Calculations on Er6Cu16Al7 (space group Fm-3m) with r2SCAN yield an energy below which phonons contribute half of the electrical resistivity at 77 K of 11 meV. With PBEsol + SOC, we obtain for BaAuZn2Ge (space group I4mm, tetragonal) an energy below which phonons contribute half of the electrical resistivity at 77 K of 8.6 meV. Calculations on BaSn5 (space group P6/mmm, hexagonal) with PBEsol + SOC yield an energy below which phonons contribute half of the electrical resistivity at 77 K of 5.7 meV. With r2SCAN, we obtain for perovskite LiNiH3 an energy below which phonons contribute half of the electrical resistivity at 77 K of 26 meV. With r2SCAN, we obtain for NdRh3C (space group Pm-3m) an energy below which phonons contribute half of the electrical resistivity at 77 K of 14 meV. With PBEsol + SOC, we obtain for BaAu (space group Pnma, orthorhombic) an energy below which phonons contribute half of the electrical resistivity at 77 K of 6.7 meV. With r2SCAN, we obtain for KCu2Se2 (space group I4/mmm, tetragonal) an energy below which phonons contribute half of the electrical resistivity at 77 K of 7.8 meV. Calculations on B2 ScZn (space group Pm-3m) with r2SCAN yield an energy below which phonons contribute half of the electrical resistivity at 77 K of 11 meV. With r2SCAN, we obtain for BaMgAgGe2 (space group I-4m2, tetragonal) an energy below which phonons contribute half of the electrical resistivity at 77 K of 12 meV. With r2SCAN, we obtain for CsGa7 (space group R-3m, rhombohedral) an energy below which phonons contribute half of the electrical resistivity at 77 K of 7.4 meV. With r2SCAN, we obtain for Sc4Se3S2 (space group C2/m, monoclinic) an energy below which phonons contribute half of the electrical resistivity at 77 K of 17 meV. With r2SCAN, we obtain for η2-CuAl an energy below which phonons contribute half of the electrical resistivity at 77 K of 17 meV. With r2SCAN, we obtain for TiPt5Ga (space group P4/mmm, tetragonal) an energy below which phonons contribute half of the electrical resistivity at 77 K of 11 meV. With r2SCAN, we obtain for TiSi (space group Cmcm, orthorhombic) an energy below which phonons contribute half of the electrical resistivity at 77 K of 24 meV.